When orthorhombic TaAlGe (#43) is calculated with the bands' velocities (r2SCAN, with PBEsol's spin-orbit correction), the Drude plasma energy at the r2SCAN level, with any correction for the spin-orbit interaction is 4.36 eV.